First-principles data

double perovskite Nd2NiMnO6, 300 K by r2SCAN+U -> κ_lat 6.1 W/(m·K), monoisotopic lattice thermal conductivity 6.1 W/(m·K), lattice thermal conductivity at a grain size of 100 nm 3.7 W/(m·K), lattice heat diffusivity 2.1 mm²/s, C_V 2.85 MJ/(m³ K), heat-capacity-weighted anharmonic linewidth (% of frequency) 2.0
PdRuMoO6 (space group P1) by r²SCAN -> crystal binding energy relative to isolated atoms 5.06 eV atom⁻¹, density of states at the Fermi level 0.212 per eV per atom
rhombohedral RbRuF6 (rubidium hexafluororuthenate(V)) (space group R-3m, rhombohedral) by r2SCAN shifted to the HSE06 gap -> refractive index n (λ → ∞) 1.62, clamped-ion dielectric permittivity ε(∞) 2.64, optical constant n at 589 nm 1.65, Δn (long-wavelength limit) 0.016, 589 nm birefringence 0.016, Abbe number (ν_d) 29
hexagonal KZnP (space group P63/mmc, hexagonal), (11-20) facet, 10.1 Å slab by GAM -> calculated energy gap 1.29 eV
tetragonal ordered InSb0.5P0.5 (space group I-42d, tetragonal) by r2SCAN+rVV10 shifted to the HSE06 gap -> calculated onset energy in excess of the band gap E_g 0.13 eV, direct absorption onset at α = 10 μm⁻¹ 2.14 eV, α at 589 nm (direct transitions only) 9.2 per μm, photovoltaic efficiency limit of a 0.5 μm film from direct optical transitions 22.4 %
monoclinic Mg2Nb2O7 (space group C2/m, monoclinic), (010) facet, MgO2 termination above Nb2O3 by r²SCAN -> tensile surface stress τ averaged over in-plane directions 1.0 N/m
orthorhombic LaScO3 (space group Pnma), F on O's site, site 4c at 0.47 0.25 0.6, in the growth that favours it most by r2SCAN with HSE06 band edges (remark: further charges may be stable) -> formation energy with the Fermi level at midgap -1.25 eV
monoclinic BaLuYTiO6 (space group Pc, monoclinic) by r²SCAN -> rigidity modulus 77 GPa, elastic modulus 200 GPa